Calculated properties

Task: estimate the r2SCAN meta-GGA result for a (101̄1)-oriented surface of MoB₄ (P6₃/mmc).
Answer: surface energy 2.94 J m-2

Task: estimate the DFT (PBEsol) result for a (101)-oriented surface of RhPd₅ (P4/mmm) (10.6 Å thick film).
Answer: surface energy 2.09 J m-2

Task: estimate the r2SCAN+rVV10 result for a (112̄)-oriented surface of Hg₂Cd₂GeS₆ (Cc) (remark: perhaps lowered by a distortion).
Answer: surface energy 0.50 J m-2

Task: estimate the r2SCAN+SOC result for a (010)-oriented surface of CsC (Pnma) (7.4 Å thick film) (remark: doubtful: it includes the strain energy of another functional's geometry).
Answer: surface energy 0.25 J m-2

Q: What does r2SCAN meta-GGA give for a (101)-oriented surface of Sc₄AsSe₄ (I4/m) (Se-terminated, with Sc beneath)?
A: The surface energy is 0.63 J m-2.

Q: What does r2SCAN meta-GGA give for a (101̄0)-oriented surface of Sr₃Al₃Ge₂SbO₁₄ (P321) (O-terminated, with Sr beneath)?
A: The surface energy is 1.13 J m-2.

Task: estimate the r2SCAN+rVV10 result for the (105) surface of RaY2O2 (I4/mmm) (remark: perhaps lowered by a distortion).
Answer: surface energy 0.65 J m-2

Task: estimate the r2SCAN meta-GGA result for a (131)-oriented surface of MgHf₂N₃ (C2/m).
Answer: surface energy 1.45 J m-2